DFT results

Calculations on hafnium disulfide (R3̄m) with HSE06+SOC yield a undoped carriers of each sign (900 K) of 3.6e+15 per cm³.
With HSE06+SOC, we obtain for ThSiS (I4/mmm) a undoped carriers of each sign (300 K) of 3.6e+20 per cm³, a undoped carriers of each sign (600 K) of 4.1e+20 per cm³ and a undoped carriers of each sign (900 K) of 5.1e+20 per cm³.
With HSE06+SOC, we obtain for In₂AgSbTe₂ (I4̄m2) a undoped carriers of each sign (300 K) of 4.8e+15 per cm³, a undoped carriers of each sign (600 K) of 2.8e+17 per cm³ and a undoped carriers of each sign (900 K) of 1.5e+18 per cm³.
With r2SCAN+SOC, we obtain for SnBa₃O (Imma) (remark: The undoped crystal's own electrons and holes change the coefficient by 10 μV/K or more up to 10¹⁹ per cm³ at 300 K, up to 10²⁰ at 600 K and up to 10²⁰ at 900 K, and the second set's often at heavier doping and lower temperature too. Those values hang on the gap, and on giving electrons and holes the same relaxation time. r2SCAN can close a real gap) a undoped carriers of each sign (300 K) of 6.7e+18 per cm³, a undoped carriers of each sign (600 K) of 2.4e+19 per cm³ and a undoped carriers of each sign (900 K) of 5.6e+19 per cm³.
Calculations on beta-lead dioxide with HSE06+SOC yield a undoped carriers of each sign (300 K) of 3.4e+18 per cm³, a undoped carriers of each sign (600 K) of 1.5e+19 per cm³ and a undoped carriers of each sign (900 K) of 3.3e+19 per cm³.
With r2SCAN+SOC, we obtain for Ag3VS4 (Pmn21) (remark: The undoped crystal's own electrons and holes change the coefficient by 10 μV/K or more up to 10¹⁸ per cm³ at 600 K and up to 10¹⁹ at 900 K, and the second set's often at heavier doping and lower temperature too. Those values hang on the gap, and on giving electrons and holes the same relaxation time. r2SCAN usually makes a gap too narrow. HSE06 gives these bands a gap of 1.38 eV) a undoped carriers of each sign (600 K) of 1.2e+17 per cm³ and a undoped carriers of each sign (900 K) of 3.5e+18 per cm³.
Calculations on Pb₃Li₈ (R3̄m) with r2SCAN+SOC (remark: The undoped crystal's own electrons and holes change the coefficient by 10 μV/K or more up to 10²⁰ per cm³ at 300 K, up to 10²¹ at 600 K and up to 10²¹ at 900 K, and the second set's often at heavier doping and lower temperature too. Those values hang on the overlap, and on giving electrons and holes the same relaxation time. r2SCAN can close a real gap. HSE06 gives these bands no gap) yield a undoped carriers of each sign (300 K) of 3e+21 per cm³, a undoped carriers of each sign (600 K) of 3e+21 per cm³ and a undoped carriers of each sign (900 K) of 3e+21 per cm³.
Calculations on Ga2SnTe (I-42d) with r2SCAN+SOC (remark: The undoped crystal's own electrons and holes change the coefficient by 10 μV/K or more up to 10¹⁹ per cm³ at 600 K and up to 10¹⁹ at 900 K, and the second set's often at heavier doping and lower temperature too. Those values, of which some even have their sign reversed, hang on the gap, and on giving electrons and holes the same relaxation time. r2SCAN usually makes a gap too narrow. HSE06 gives these bands a gap of 0.56 eV) yield a undoped carriers of each sign (300 K) of 1.4e+16 per cm³, a undoped carriers of each sign (600 K) of 4.1e+17 per cm³ and a undoped carriers of each sign (900 K) of 2.8e+18 per cm³.
Calculations on GaAgTeS (Cc) with HSE06+SOC yield a undoped carriers of each sign (900 K) of 1.2e+15 per cm³.
With r2SCAN+SOC, we obtain for HfScCuSe₄ (Imma) (remark: The undoped crystal's own electrons and holes change the coefficient by 10 μV/K or more up to 10¹⁹ per cm³ at 300 K, up to 10²⁰ at 600 K and up to 10²⁰ at 900 K, and the second set's often at heavier doping and lower temperature too. Those values, of which some even have their sign reversed, hang on the gap, and on giving electrons and holes the same relaxation time. r2SCAN usually makes a gap too narrow. HSE06 gives these bands a gap of 0.47 eV) a undoped carriers of each sign (300 K) of 4.9e+18 per cm³, a undoped carriers of each sign (600 K) of 1.7e+19 per cm³ and a undoped carriers of each sign (900 K) of 3.9e+19 per cm³.
With HSE06+SOC, we obtain for PtLi₂H₂ (Immm) a undoped carriers of each sign (300 K) of 1.2e+21 per cm³, a undoped carriers of each sign (600 K) of 1.2e+21 per cm³ and a undoped carriers of each sign (900 K) of 1.3e+21 per cm³.
Calculations on AuRbI₃ (C2/m) with HSE06+SOC yield a undoped carriers of each sign (600 K) of 4.1e+16 per cm³ and a undoped carriers of each sign (900 K) of 9.9e+17 per cm³.
Calculations on RhAsS4 (C2/m) with r2SCAN+SOC (remark: The undoped crystal's own electrons and holes change the coefficient by 10 μV/K or more up to 10¹⁹ per cm³ at 900 K, and the second set's often at heavier doping and lower temperature too. Those values hang on the gap, and on giving electrons and holes the same relaxation time. r2SCAN usually makes a gap too narrow. HSE06 gives these bands a gap of 1.41 eV) yield a undoped carriers of each sign (600 K) of 3.9e+16 per cm³ and a undoped carriers of each sign (900 K) of 1.9e+18 per cm³.
With r2SCAN+SOC, we obtain for iridium diselenide (Pnma) (remark: The undoped crystal's own electrons and holes change the coefficient by 10 μV/K or more up to 10²¹ per cm³ at 300 K, up to 10²¹ at 600 K and up to 10²¹ at 900 K, and the second set's often at heavier doping and lower temperature too. Those values hang on the overlap, and on giving electrons and holes the same relaxation time. r2SCAN can close a real gap. HSE06 gives these bands no gap) a undoped carriers of each sign (300 K) of 5.2e+20 per cm³, a undoped carriers of each sign (600 K) of 6.9e+20 per cm³ and a undoped carriers of each sign (900 K) of 9.2e+20 per cm³.
Calculations on niobium dioxide (P2₁/c) with HSE06+SOC yield a undoped carriers of each sign (600 K) of 2.8e+15 per cm³ and a undoped carriers of each sign (900 K) of 2.7e+17 per cm³.
Calculations on Al₂BiS₄ (P4/nnc) with r2SCAN+SOC yield a undoped carriers of each sign (900 K) of 2.1e+15 per cm³.